Calculated properties

[dielectric-dependent PBE0] film of amorphous Al0.6B0.4O1.5 on Si (remark: a learned potential made the glass; this method failed its lab check): calculated insulator band gap = 8.324 eV
[dielectric-dependent PBE0] amorphous Lu0.7Si0.3O1.65 on InGaAs2 (remark: a learned potential made the glass; this method failed its lab check): calculated insulator band gap = 6.589 eV